DFT results

compound  symmetry  experimental value  theory  result
Cs2PbCu2Cl6  No. 12  -  r²SCAN+rVV10  E above hull 37 meV/atom; energy of cohesion 3.37 eV atom⁻¹; volumetric mass density 4.11 g/cm^3; heat of formation with spin-orbit effects included -1.448 eV atom⁻¹
(NH4)2V(NH3)Cl5  Pnma  -  r²SCAN+U+rVV10  E above hull 0.0 meV/atom; volumetric mass density 1.97 g/cm^3
K3LuGe2O7  P63/mmc  -  DFT-r2SCAN  E above hull 0.0 meV/atom; energy of cohesion 4.99 eV atom⁻¹; volumetric mass density 4.18 g/cm^3
calcite-type scandium borate  -  density = 3.45 g/cm³ (calcite type)  DFT-r2SCAN  E above hull 0.0 meV/atom; energy of cohesion 7.02 eV atom⁻¹; volumetric mass density 3.44 g/cm^3